{"compound": "InSe", "space_group": "R3m", "method": "HSE06+D3", "cell volume (hexagonal axes) [Å³]": 337.3, "number of atoms in the cell": 12, "volume per atom [Å³]": 28.11}
{"compound": "CeLi2KBr6", "space_group": "R3", "method": "r2SCAN+U", "cell volume (hexagonal axes, Z = 3) [Å³]": 916.2}
{"compound": "CuUGe", "space_group": "P-6m2", "method": "rVV10", "cell volume [Å³]": 59.55, "number of atoms in the cell": 3}
{"compound": "AuNa", "space_group": "Cmcm", "method": "PET-OMAD-S (machine-learned potential)", "cell volume [Å³]": 158.1, "number of atoms in the cell": 8}